Computed values

formula, space group, method, remark, result
Sc3Bi2Te, C2/m, BEEF-vdW, -, volume of the unit cell 327.5 Å³; number of formula units Z 2; volume per atom 27.29 Å³
Pb2STe, C2/m, GGA-PBE, -, volume of the unit cell 748.6 Å³; number of formula units Z 6; volume per atom 31.19 Å³
InHI, Immm, r²SCAN, doubtful: it relaxed to a cell whose proportions differ from the given one's by over 8%, volume of the unit cell 406.4 Å³; number of formula units Z 4
CdCo2P2, I4/mmm, HSE, -, volume of the unit cell (10 atoms) 128.8 Å³
ordered Zn0.5Cd2.5WN4, P1, PET-OMat-S (machine-learned potential), -, volume of the unit cell (16 atoms) 244.0 Å³; volume per atom 15.25 Å³
BaSn3, P63/mmc, PET-OMAD-S (machine-learned potential), -, volume of the unit cell 245.1 Å³; number of atoms in the cell 8
LBO (LiB3O5), -, optB86b-vdW, -, volume of the unit cell (36 atoms) 322.6 Å³; volume per atom 8.960 Å³
NaLaSn2O6, Imm2, GGA-PBEsol, -, volume of the unit cell (Z = 2) 257.3 Å³
Cd3SnP2S2, P3m1, r2SCAN+rVV10, -, volume of the unit cell (8 atoms) 207.9 Å³
MoSi2-type TaNi2, -, GGA-PBEsol, -, volume of the unit cell (Z = 2) 76.61 Å³
Ba3Mg2Cu2As4, P-3m1, HSE, -, volume of the unit cell (11 atoms) 286.6 Å³
MoSiC2, R3m, PET-OMat-S (machine-learned potential), -, volume of the unit cell (hexagonal axes) 139.5 Å³; number of atoms in the cell 12
K3Ba2UO6, C2/m, r2SCAN+U, -, volume of the unit cell (24 atoms) 463.7 Å³; volume per atom 19.32 Å³
NbRh2, Fd-3m, HSE, -, volume of the unit cell (Z = 8) 364.5 Å³
FeMo5Co, Amm2, MACE-MPA-0 (machine-learned potential), -, volume of the unit cell 406.6 Å³; number of atoms in the cell 28
InBSb2, R3m, PET-OMAD-S (machine-learned potential), -, volume of the unit cell (hexagonal axes) 301.8 Å³; number of atoms in the cell 12